Cu3 Zr4 [I4/mmm, tetragonal] by r²SCAN -> ⟨γ⟩_Wulff 1.738 J m⁻², equilibrium morphology flatness 1.02, sphericity Ψ of the equilibrium particle shape 0.94, formation energy of a 5-nanometer particle 0.142 eV per atom
S1 Se3 Zr3 [Cm, monoclinic] by r2SCAN+rVV10 -> ⟨γ⟩_Wulff 0.74 J m⁻², percentage area of the main crystallographic form in the equilibrium habit 44 %, equilibrium morphology flatness 1.496, Wulff shape elongation 1.17, sphericity Ψ of the equilibrium particle shape 0.84, formation energy of a 5-nanometer particle -1.451 eV per atom
N6 Ti5 [Cmme, orthorhombic] by GGA-PBEsol -> ⟨γ⟩_Wulff 1.12 J m⁻², percentage area of the main crystallographic form in the equilibrium habit 39 %, equilibrium morphology flatness 1.25, Wulff shape elongation 1.09, sphericity Ψ of the equilibrium particle shape 0.80, formation energy of a 5-nanometer particle -1.577 eV per atom
Na2ZnSiSe4 [I-42m] by r²SCAN -> ⟨γ⟩_Wulff 0.26 J m⁻², percentage area of the main crystallographic form in the equilibrium habit 53 %, equilibrium morphology flatness 1, Wulff shape elongation 2.74, sphericity Ψ of the equilibrium particle shape 0.83, formation energy of a 5-nanometer particle -0.886 eV per atom
HfTa2 [I4/mmm] by r²SCAN -> ⟨γ⟩_Wulff 2.22 J m⁻², percentage area of the main crystallographic form in the equilibrium habit 30 %, equilibrium morphology flatness 1.052, Wulff shape elongation 1, sphericity Ψ of the equilibrium particle shape 0.96, formation energy of a 5-nanometer particle 0.434 eV per atom
TiO<sub>2</sub>(B) by r2SCAN+U+rVV10 -> ⟨γ⟩_Wulff 0.98 J m⁻², percentage area of the main crystallographic form in the equilibrium habit 33 %, equilibrium morphology flatness 1.07, Wulff shape elongation 1.29, sphericity Ψ of the equilibrium particle shape 0.87, formation energy of a 5-nanometer particle -3.187 eV per atom; vs expt.: TiO2 (rutile, P42/mnm): mean surface energy = 2.2 J/m² (anhydrous surface)
CsTa14Nb4W4As4 [P4/mmm] by r²SCAN -> ⟨γ⟩_Wulff 0.64 J m⁻², percentage area of the main crystallographic form in the equilibrium habit 77 %, equilibrium morphology flatness 6.75, Wulff shape elongation 1, formation energy of a 5-nanometer particle -0.086 eV per atom